Within DFT-r2SCAN, Gd3RuO7 in Cmc2_1, #36 is found to have a net magnetic moment of 7.00 μB per formula unit.